Formula & Space group & System & Theory & Remark & Result \\
\hline
Ni$_{8}$CrNb$_{15}$O$_{48}$ & P1 & - & r2SCANh & the magnetic order is undecided & largest atomic moment 1.70 μB; magnetisation 0.04 T; lead of parallel spins over the best other order -1 meV per magnetic atom \\
ScNiAs$_{2}$ & P4/nmm & - & r²SCAN & - & permittivity at 633 nm (ε1) -5.9; permittivity at 633 nm (ε2) 17 \\
AgCr$_{2}$Te$_{4}$ & Fd$\bar{3}$m & - & r2SCAN+rVV10 & - & log moment slope with log volume 0.67; hydrostatic bulk modulus 59.3 GPa \\
LuBiO$_{4}$ & P2/c & - & r²SCAN & - & strongest infrared line 365 cm-1; strongest infrared line's intensity 726 km/mol; total infrared intensity 4393 km/mol; highest polar longitudinal frequency 628 cm-1 \\
Mo$_{7}$S$_{13}$ & Pmn2$_{1}$ & - & r2SCAN+D4 & - & density 4.93 g/cm³; energy above competing phases 30 meV/atom \\
CaSn2O5 & C2/c & - & rigid-ion Morse (force field) & without LO-TO splitting & highest zone-center phonon frequency 833 cm⁻¹ \\
Zn$_{3}$GaAlSe$_{6}$ & R3 & Se vacancy (VSe), at (0, 0, 0.29) on Wyckoff site 3a, growth optimized to form this defect & r2SCAN with HSE06 band edges & further charges may be stable & formation energy with Fermi level at valence band top (charge +2) -0.01 eV; formation energy with Fermi level at valence band top (charge +1) 1.65 eV; formation energy with Fermi level at valence band top (charge 0) 2.48 eV; formation energy with Fermi level at valence band top (charge -1) 4.80 eV; formation energy with Fermi level at valence band top (charge -2) 6.76 eV; formation energy with Fermi level at valence band top (charge -3) 10.03 eV \\
VNi$_{3}$Se$_{4}$ & P$\bar{4}$3m & - & SG4 & - & density of states within about 0.4 eV of the Fermi level 0.858 states/eV per atom \\